## AuZn₂ (space group No. 225)
DFT (PBEsol) results
min. optical phonon freq. at Γ (imag. as negative): 144.3 cm-1

## tetragonal YC2 (space group I4/mmm), +1.5% shear strain between [001] and [100]
MACE-MPA-0 (machine-learned potential) results
min. optical phonon freq. at Γ (imag. as negative): 283.1 cm-1